crystal & space group & functional & result \\
\hline
TiAu2Zn6 & C2/m & r2SCAN & energy above hull 69 meV/atom; cohesive energy 2.43 eV/atom; states at Fermi level 0.31 per eV per atom; unenhanced Sommerfeld coefficient 6.57 mJ/(mol K²); density 9.92 g/cm³; formation energy with spin-orbit coupling -0.181 eV/atom \\
O9Os3Rb & P6/mmm & r2SCAN & energy above hull 0.0 meV/atom; cohesive energy 5.17 eV/atom; states at Fermi level 0.37 per eV per atom; unenhanced Sommerfeld coefficient 11.2 mJ/(mol K²); density 7.75 g/cm³; formation energy with spin-orbit coupling -1.281 eV/atom \\
MgPtZn & Amm2 & r2SCAN & energy above hull 49 meV/atom; cohesive energy 3.59 eV/atom; states at Fermi level 0.24 per eV per atom; unenhanced Sommerfeld coefficient 1.68 mJ/(mol K²); density 10.35 g/cm³; formation energy with spin-orbit coupling -0.610 eV/atom \\
MgAg5Ga6 & C2/m & r2SCAN & energy above hull 60 meV/atom; cohesive energy 2.75 eV/atom; states at Fermi level 0.30 per eV per atom; unenhanced Sommerfeld coefficient 8.5 mJ/(mol K²); density 7.88 g/cm³ \\
BFe2Pt6 & Fm-3m & r2SCAN & energy above hull 45 meV/atom; cohesive energy 5.77 eV/atom; states at Fermi level 0.30 per eV per atom; unenhanced Sommerfeld coefficient 6.30 mJ/(mol K²); density 16.69 g/cm³; formation energy with spin-orbit coupling -0.230 eV/atom \\
AsCaO6Rh & P-31c & r2SCAN & energy above hull 92 meV/atom; cohesive energy 4.67 eV/atom; states at Fermi level 0.16 per eV per atom; unenhanced Sommerfeld coefficient 3.33 mJ/(mol K²); density 4.78 g/cm³ \\
GeMn2Ta & I4/mmm & r2SCAN & energy above hull 171 meV/atom; cohesive energy 4.65 eV/atom; states at Fermi level 0.61 per eV per atom; unenhanced Sommerfeld coefficient 5.76 mJ/(mol K²); density 10.08 g/cm³; formation energy with spin-orbit coupling -0.080 eV/atom \\
AlCoLa4 & F-43m & r2SCAN & energy above hull 41 meV/atom; cohesive energy 4.17 eV/atom; states at Fermi level 1.01 per eV per atom; unenhanced Sommerfeld coefficient 14.28 mJ/(mol K²); density 6.35 g/cm³ \\
HfMo4 & C2/m & r2SCAN & energy above hull 95 meV/atom; cohesive energy 5.78 eV/atom; states at Fermi level 0.54 per eV per atom; unenhanced Sommerfeld coefficient 6.30 mJ/(mol K²); density 11.29 g/cm³; formation energy with spin-orbit coupling -0.007 eV/atom \\
MnRh6V & P4/mmm & r2SCAN & energy above hull 0.0 meV/atom; cohesive energy 5.40 eV/atom; states at Fermi level 0.89 per eV per atom; unenhanced Sommerfeld coefficient 16.72 mJ/(mol K²); density 11.05 g/cm³ \\
Ca3Pd4In4 & Immm & r2SCAN & energy above hull 36 meV/atom; cohesive energy 3.64 eV/atom; states at Fermi level 0.43 per eV per atom; unenhanced Sommerfeld coefficient 11.2 mJ/(mol K²); density 6.79 g/cm³ \\
CoMn4V3 & P4/mmm & r2SCAN & energy above hull 22 meV/atom; cohesive energy 4.16 eV/atom; states at Fermi level 0.51 per eV per atom; unenhanced Sommerfeld coefficient 9.60 mJ/(mol K²); density 7.04 g/cm³ \\
Ba3Mg8Zn3 & Immm & r2SCAN & energy above hull 76 meV/atom; cohesive energy 1.79 eV/atom; states at Fermi level 0.59 per eV per atom; unenhanced Sommerfeld coefficient 19.6 mJ/(mol K²); density 3.27 g/cm³ \\
YNi4Pd & F-43m & r2SCAN & energy above hull 84 meV/atom; cohesive energy 4.78 eV/atom; states at Fermi level 0.96 per eV per atom; unenhanced Sommerfeld coefficient 13.56 mJ/(mol K²); density 8.77 g/cm³ \\
Hg2Mg2Rh & I4/mmm & r2SCAN & energy above hull 12 meV/atom; cohesive energy 2.27 eV/atom; states at Fermi level 0.33 per eV per atom; unenhanced Sommerfeld coefficient 3.85 mJ/(mol K²); density 9.76 g/cm³; formation energy with spin-orbit coupling -0.327 eV/atom \\
GeScTa & I4/mmm & r2SCAN & energy above hull 23 meV/atom; cohesive energy 5.93 eV/atom; states at Fermi level 0.67 per eV per atom; unenhanced Sommerfeld coefficient 4.77 mJ/(mol K²); density 8.74 g/cm³; formation energy with spin-orbit coupling -0.643 eV/atom \\